CsK2Pd4Sn2 (Fmm2) was studied in DFT (PBEsol), where its unit cell volume (Z = 4) equals 1267 Å³.

C4Te6 (P2_1/c) was studied in rVV10, where its unit cell volume (Z = 2) equals 550.0 Å³ and its volume per atom equals 27.50 Å³.

Within r2SCAN meta-GGA, Ca3Ga3Al (Imm2) is found to have a unit cell volume of 344.1 Å³ and a number of formula units Z of 2.

CoPt3GeSi3 (Pm) was studied in DFT (PBEsol), where its unit cell volume (Z = 1) equals 115.1 Å³.